First-principles data

crystal & space group & method & result \\
\hline
Zn2GePbAs4 & I-42m & DFT (PBEsol) & conventional cell volume 388.5 Å³; number of atoms in the cell 16 \\
YTaO4 & P21/c & SevenNet-0 (machine-learned potential) & conventional cell volume (24 atoms) 308.0 Å³ \\